Simulation summary

| crystal | symmetry | method | result |
|---|---|---|---|
| intermetallic BaPd3Sn2 (21-31) | P6mm | r²SCAN | surface energy 0.79 J m-2 |
| BaCu3Se3 | C2/m | r²SCAN+rVV10 | bulk modulus 59 GPa |